DFT results

r2SCAN+rVV10 gives rhombohedral chromium diselenide in R3m a spacing between the uppermost valence band and the next one of like spin of 0.05 eV. r2SCAN+U gives triclinic ZnVP$_{2}$O$_{7}$ in P$\bar{1}$ a ∂E$_{g}$/∂p of -3.8 meV/GPa, a theoretical band gap volume deformation potential of 0.48 eV, a theoretical a$_{V}$ (lowest direct gap) of 0.73 eV, a d ln μ/d ln V of the magnetic moment μ of 0.06 and a bulk modulus (K) of 125 GPa.